Simulation summary

Q: What does DFT (r2SCAN) give for Sc2RuZn [Fm-3m]?
A: The mean Bader basin volume (Sc) is 10.9 Å³, the mean Bader basin volume (Ru) is 27.3 Å³ and the mean Bader basin volume (Zn) is 19.7 Å³.

Task: estimate the DFT (r2SCAN) result for Ba4Bi3MgO12 [Im-3m].
Answer: plasma frequency 2.35 eV, rms Fermi velocity 6.46 ×10⁵ m/s and resistivity times mean free path 57.5 ×10⁻¹⁶ Ω m²

Task: estimate the r2SCAN+rVV10 result for monoclinic thallium tantalum bromide TlTaBr6 [#15].
Answer: formation energy -1.05 eV/atom

Q: What does hybrid DFT (HSE06) give for monoclinic potassium selenide KSe3 [#5]?
A: The calculated least direct gap is 1.21 eV and the calculated band gap with spin-orbit coupling is 1.13 eV.

Task: estimate the DFT (r2SCAN) result for La2Ni3ZnGa4 [P-4m2].
Answer: calculated band gap 0.00 eV

Task: estimate the r2SCAN+rVV10 result for a-Si0.66Al0.34O0.822N0.672 (remark: a learned potential made the glass).
Answer: electronic dielectric constant 3.21 and static dielectric constant 7.60

Task: estimate the DFT (r2SCAN) result for monoclinic ZnSO4·H2O [#15].
Answer: nearest neighbours (H–O) 0.99 Å, nearest neighbours (S–O) 1.47 Å and nearest neighbours (Zn–O) 2.05 Å

Q: What does PET-OMAD-S (machine-learned potential) give for rhombohedral ordered CuS0.5Te0.5 [#160]?
A: The lowest optical phonon at the zone centre (negative if imaginary) is 44.42 cm⁻¹.

Task: estimate the DFT-PBEsol result for cubic lead silicide PbSi7 [#215].
Answer: formation energy 0.18 eV/atom

Task: estimate the DFT (r2SCAN) result for tetragonal silver cadmium oxide Ag2CdO4 [#141].
Answer: isochoric specific heat at 298 K 0.357 J/(g K)

Q: What does GW (G₀W₀@r2SCAN) give for triclinic Ca4MgAl2Si3O14 [#1]?
A: The calculated band gap is 7.37 eV.

Q: What does r2SCAN+rVV10 with HSE06 band edges give for I4/mcm SrS2(100) deposited on P-3m1 CaZn2As2(10-11)?
A: The valence offset (film less substrate) is -1.10 eV and the conduction offset (film less substrate) is 0.06 eV.

Q: What does DFT (r2SCAN) give for orthorhombic YMg2Sn3 intermetallic [#65]?
A: The shear modulus is 18.8 GPa, the Young's modulus is 50.8 GPa, the Poisson ratio is 0.35, the density is 5.64 g/cm³, the hydrostatic bulk modulus is 57.0 GPa and the universal anisotropy index is 0.90.

Q: What does BEEF-vdW give for Ba2ScO3Cl [P4/nmm]?
A: The hole mass (harmonic mean over directions) is 2.193 m_e.

Task: estimate the DFT (r2SCAN) result for Hg5O4Cl2 [Ibam].
Answer: electrons per atom (filled shells, Hg 5d) 9.8, band centre from the valence band top (filled shells, Hg 5d) -5.38 eV, electrons per atom (filled shells, O 2p) 5.1, band centre from the valence band top (filled shells, O 2p) -2.85 eV, electrons per atom (filled shells, Cl 3p) 5.7 and band centre from the valence band top (filled shells, Cl 3p) -1.77 eV

Task: estimate the DFT (r2SCAN) result for MnNi2Pt [I-4m2].
Answer: sizes of spin moments (with spin-orbit coupling, Mn) 3.71 μB